Simulation summary

| compound | symmetry | method | conventional cell volume [Å³] | number of formula units Z | volume per atom [Å³] |
|---|---|---|---|---|---|
| Nb5Ni | P4/mmm | DFT-HSE06 | 99.60 | 1 | 16.60 |